Calculated properties

Task: estimate the MACE-MPA-0 (machine-learned potential) result for the Fe-Mn-Ga compound Fe₄MnGa₅ (space group No. 123).
Answer: volume of the conventional unit cell 127.7 Å³, number of formula units Z 1 and volume per atom 12.77 Å³

Task: estimate the r2SCAN+rVV10 result for cobalt silver gold antimonide (Co₃AgAu₂Sb₆) (space group No. 148).
Answer: volume of the conventional unit cell (hexagonal axes) 704.5 Å³ and number of formula units Z 3

Q: What does SevenNet-0 (machine-learned potential) give for BaTeI (space group No. 71)?
A: The volume of the conventional unit cell is 540.5 Å³ and the number of formula units Z is 4.

Q: What does PET-OMAD-S (machine-learned potential) give for Al₂GaAs₂Sb (space group No. 156)?
A: The volume of the conventional unit cell (Z = 1) is 149.3 Å³.

Q: What does PET-OMat-S (machine-learned potential) give for Al₃In₃Sb₄As₂ (space group No. 156)?
A: The volume of the conventional unit cell is 370.9 Å³ and the number of formula units Z is 1.

Task: estimate the PET-OMat-S (machine-learned potential) result for tantalum vanadium lead silicide (Ta₄V₆PbSi) (space group No. 164).
Answer: volume of the conventional unit cell (Z = 1) 188.1 Å³

Task: estimate the MACE-MPA-0 (machine-learned potential) result for sodium yttrium scandium telluride (Na₂YScTe₄) (space group No. 10).
Answer: volume of the conventional unit cell 246.9 Å³ and number of formula units Z 1

Q: What does PBE give for CdZn3STe3 (space group Pm)?
A: The volume of the conventional unit cell is 456.6 Å³ and the number of formula units Z is 2.

Task: estimate the PBEsol result for Ni₂Rh₂AsP (space group No. 99).
Answer: volume of the conventional unit cell 73.72 Å³, number of formula units Z 1 and volume per atom 12.29 Å³

Q: What does PBEsol give for the Au-Cu compound AuCu (space group No. 38)?
A: The volume of the conventional unit cell is 61.34 Å³ and the number of formula units Z is 2.

Task: estimate the Stillinger-Weber (force field) result for Zn₆Cd₂S₆TeSe (space group No. 6).
Answer: volume of the conventional unit cell (16 atoms) 360.4 Å³

Task: estimate the PET-OMAD-S+D3(BJ) (machine-learned potential) result for magnesium mercury zinc telluride (MgHgZn₂Te₄) (space group No. 42).
Answer: volume of the conventional unit cell (32 atoms) 950.1 Å³

Task: estimate the r2SCAN+rVV10 result for V₂AsC MAX phase.
Answer: volume of the conventional unit cell 93.87 Å³, number of formula units Z 2 and volume per atom 11.73 Å³

Task: estimate the PBE result for Pt3Au (space group Pm-3m).
Answer: volume of the conventional unit cell (4 atoms) 64.55 Å³

Task: estimate the r²SCAN result for the Li-Pd-In compound LiPdIn₄ (space group No. 51).
Answer: volume of the conventional unit cell 268.9 Å³, number of atoms in the cell 12 and volume per atom 22.41 Å³

Q: What does r²SCAN give for Sr8Te3Se3 (space group C2/m)?
A: The volume of the conventional unit cell is 1068 Å³ and the number of formula units Z is 2.